DFT results

Within r2SCAN, L12 Ga₃Sc is found to have a G of 42 GPa and an elastic modulus (E) of 108 GPa. Within r²SCAN+rVV10, the hafnium telluride HfTe (P4/nmm) is found to have a V/N of 24.7 Å³/atom. In2Al3P2As3 (R3m) was studied in GFN1-xTB (tight binding), where its lowest optical phonon frequency at Γ (imaginary shown as negative) equals 11.43 cm⁻¹. the calcium magnesium iridium phosphide Ca₂MgIr₄P₃ (P-4m2) was studied in r2SCAN (remark: metallic, and in good metals electrons carry most of the heat), where its B/G ratio equals 2.50, its longitudinal sound velocity vL equals 5.02 km s⁻¹, its transverse wave speed cT equals 2.56 km s⁻¹, its average elastic wave velocity vm equals 2.87 km s⁻¹, its θD equals 336 K and its minimum phonon thermal conductivity equals 0.87 W m⁻¹ K⁻¹. Within r²SCAN+rVV10, GeIrSe₄ (C2/m) is found to have a C44 of 46.6 GPa, a C55 of 9.7 GPa, a C66 of 8.9 GPa, a C15 of 5.5 GPa, a C25 of -7.6 GPa and a C35 of -22.7 GPa. Within r²SCAN with HSE06 band edges, V on Hf's site in Ba4Hf3O10 (I4/mmm) (site 4e at 0 0 0.14) is found to have a no. of unpaired e⁻ (charge +1) of 0.00, a no. of unpaired e⁻ (charge 0) of 1, a no. of unpaired e⁻ (charge -1) of 2 and a no. of unpaired e⁻ (charge -2) of 3. the manganese platinum tin oxide MnPtSnO₆ (P4₂nm) was studied in r²SCAN+U, where its energy above the hull (EAH) equals 44 meV/atom, its density equals 7.97 g cm⁻³ and its formation energy with SOC equals -1.480 eV atom⁻¹. Within r²SCAN+U, the (100) surface of gadolinium titanium oxide GdTi₂O₅ (Pbam) (outermost layer 2 O, subsurface Gd) is found to have an outward displacement of the outermost O atoms relative to the slab centre of -0.19 angstrom.